DFT results

- corundum vanadium(III) oxide, ε_biax = -2% in the (10-10) plane: DFT (PBEsol) frequency of the lowest Γ-point optical mode (negative values denote imaginary frequencies) 211.6 1/cm
- ZrRhSn (space group P-62c, #190), Bi on the Sn site (Bi_Sn), 1 out of 12: DFT (PBEsol) electronic density of states near the Fermi level (within about 0.4 eV) 0.418 states/eV per atom